compound; space group; theory; remark; relaxation-time-normalized electrical conductivity of the undoped crystal at room temperature [×10¹⁸ per Ω m s]; relaxation-time-normalized electrical conductivity of the undoped crystal at 600 K [×10¹⁸ per Ω m s]; relaxation-time-normalized electrical conductivity of the undoped crystal at 900 K [×10¹⁸ per Ω m s]
BaAl2Si2 (barium aluminum silicide); Pnma, No. 62; r2SCAN with spin–orbit coupling; The undoped crystal's own electrons and holes change the coefficient by 10 μV/K or more up to 10²⁰ per cm³ at 300 K, up to 10²⁰ at 600 K and up to 10²¹ at 900 K, and the second set's often at heavier doping and lower temperature too. Those values, of which some even have their sign reversed, hang on the overlap, and on giving electrons and holes the same relaxation time. r2SCAN can close a real gap. HSE06 gives these bands no gap; 19; 21; 26